Within r2SCAN, SrY2O4 in Cmcm is found to have a rms displacement along one axis at 0 K (Sr) of 0.040 Å, a rms displacement along one axis at 0 K (Y) of 0.035 Å and a rms displacement along one axis at 0 K (O) of 0.057 Å.